Simulation summary

With DFT (PBEsol), we obtain for Ag1 Cu5 in No. 123 (+1.5% uniaxial strain along [110], other dimensions held) a min. optical phonon freq. at Γ (imag. as negative) of 78.28 cm-1.
Calculations on FeCo3Ni3 in I4mm with DFT (PBEsol) yield a magnetic moment of 1.31 μB/atom.